Q: What does r²SCAN+rVV10 give for orthorhombic ordered Cd0.75Zn0.25Te (Pmn2_1)?
A: The calculated energy gap is 1.34 eV.

Q: What does PBE give for Ba2PCl (R-3m) (+1.5% biaxial strain in the (10-10) plane)?
A: The calculated min. direct gap is 1.141 eV.

Q: What does PBE give for orthorhombic Rb2CuTaSe4 (Fddd)?
A: The mass density is 4.64 g/cc, the ΔE vs. competing phases is 8 meV/atom and the cohesive energy per atom is 3.93 eV/atom.

Task: estimate the PBEsol result for tetragonal ScGaAlN3 (I4mm).
Answer: orientationally averaged effective hole mass (harmonic average) 0.311 m0, Hill shear modulus 155.7 GPa, Young's modulus (Voigt–Reuss–Hill average) 378.9 GPa, elastic stiffness coefficient c11 446.4 GPa and elastic stiffness coefficient c12 51.36 GPa

Q: What does r²SCAN+rVV10 give for tetragonal BaYSb (I4/mmm) (face: (0 0 1))?
A: The weighted surface energy γ̄ (Wulff shape) is 0.56 J/m^2, the proportion of the equilibrium particle surface occupied by the dominant facet type is 45 %, the Wulff shape flatness is 1.88, the elongation of the equilibrium crystal shape is 1, the 5 nm particle formation energy is -0.861 eV/atom and the proportion of the equilibrium crystal habit covered by {001} faces is 45 %.

Q: What does an independent-particle absorption spectrum (r²SCAN, shifted to HSE06's gap) give for orthorhombic BaLuCuSe3 (Cmcm) (gap: HSE06, wavelength: 589, thickness: 500)?
A: The calculated optical absorption edge minus bandgap is 0.79 eV, the n(589 nm) is 2.73 and the birefringence value (Δn) at λ = 589 nm is 0.088.

Task: estimate the PBE+D3(BJ) result for a two-dimensional crystal of rhombohedral HgSiCSe (R3m) (4L).
Answer: cleavage energy Ecl 0.44 J/m^2

Task: estimate the PET-MAD-S 1.6 (machine-learned potential) result for TiNbGeSi3 (C222).
Answer: formation energy -0.49 eV/atom